compound & symmetry & case & theory & remark & result \\
\hline
amorphous LaAlO3 & - & Ti on Al's site & HSE06 hybrid DFT & this method missed its lab check; a learned potential made the glass & SD of vertical charge transition level from E$_{VBM}$ across defect sites (q: +1 → 0) 0.35 eV; SD of vertical charge transition level from E$_{VBM}$ across defect sites (q: 0 → +1) 0.22 eV; SD of vertical charge transition level from E$_{VBM}$ across defect sites (q: -1 → 0) 0.20 eV \\
CaZr4O9 & C2/m & electrons & r²SCAN with spin–orbit coupling & - & highest power factor normalised by the relaxation time at 300 K 4.5 ×10¹⁰ W/(m K² s); highest power factor normalised by the relaxation time at 600 K 9.2 ×10¹⁰ W/(m K² s); highest power factor normalised by the relaxation time at 900 K 13 ×10¹⁰ W/(m K² s) \\